Calculated properties

r2SCAN+rVV10 gives RbCeBeSe3 (P21/m) an on-site magnetic moment m_Ce of 1.00 Bohr magnetons. r²SCAN gives Ho2OSeF2 (P6_3/m) a root-mean-square displacement of fluorine along the c axis at 298 K of 0.085 angstrom and a u_rms of F perpendicular to c at 298 K of 0.087 angstrom. PET-OMat-S (machine-learned potential) gives TiRh4Zn2Al (P4/mmm) a softest optical mode frequency at q = 0 (negative if unstable) of 114.9 cm⁻¹. HSE predicts that KBaVS4 (P2_1/m) has a computed direct band gap of 2.53 eV and a bandgap calculated with spin–orbit coupling (SOC) of 2.48 eV. r2SCAN, for the best-conducting or the mean polarisation gives LaAu2Bi (P6_3/mmc) (remark: above a zero of ε1 at 1.27 eV that is too damped to count) an energy ħω_pl of the lowest plasma resonance (highest-conductivity or mean polarisation) of 10.96 eV. r2SCAN+SOC predicts that Ta2GaC MAX phase (-1.2% uniaxial strain along [1-100]) has an average volume per atom of 14.1 A^3/atom. r2SCAN+rVV10 gives Rb(NH3)2Cl (Ibam) a ⟨q_Bader⟩(Rb) of 0.87 e, a ⟨q_Bader⟩(N) of -1.18 e, a ⟨q_Bader⟩(H) of 0.38 e and a ⟨q_Bader⟩(Cl) of -0.80 e. r²SCAN gives ZrCoAl (Pnma) a ⟨q_Bader⟩(Zr) of 1.41 e, a ⟨q_Bader⟩(Co) of -2.59 e and a ⟨q_Bader⟩(Al) of 1.18 e. r²SCAN gives C10H8Br2F2Sb2Pt (P-1) (remark: doubtful: it includes the strain energy of another functional's geometry) an E_f of -0.06 eV atom⁻¹. HSE gives RbPbAuS2 (Cmme) a computed direct band gap of 1.30 eV, a bandgap calculated with spin–orbit coupling (SOC) of 0.66 eV and a computed spin-orbit-corrected direct band-gap energy of 0.99 eV. r²SCAN gives Ca8Pt3Au2 (Cmmm) a mean Ca Bader volume of 16.0 Å³, a mean Pt Bader volume of 40.8 Å³ and a mean Au Bader volume of 50.6 Å³. r2SCAN+rVV10 predicts that K2PbZnCl6 (R-3) has an energy above the ground-state hull of 62 meV atom⁻¹, an E_coh of 3.20 eV atom⁻¹, a calculated density of 3.43 g cm⁻³ and a DFT+SOC formation energy of -1.723 eV atom⁻¹. r2SCAN+rVV10 predicts that Cs2LaTbS4 (P2/m) has an average volume per atom of 30.6 A^3/atom. r2SCAN+SOC gives electrons in Ba3Se2S (P-3m1) a Seebeck coefficient α for a doping density of 1e+18/cm³ at 900 K of -643 μV/K, a Seebeck coefficient α for a doping density of 1e+19/cm³ at 900 K of -445 μV/K, a Seebeck coefficient α for a doping density of 1e+20/cm³ at 900 K of -252 μV/K and a Seebeck coefficient α for a doping density of 1e+21/cm³ at 900 K of -89 μV/K. r2SCAN+SOC predicts that the (0001) facet of Au2Bi3 (P6_3/mmc) (6.7 Å film) has an electron work function of 4.31 eV. r²SCAN gives CuPtRhS4 (Imma) a high-frequency dielectric constant ε∞ of 14.9, an ε0 − ε∞ of 0.28, a real part of the refractive index of 3.85, a Δn of 0.015, a below-gap reflectance of 0.346 and an electronic polarizability volume of 23.7 Å³ per formula unit.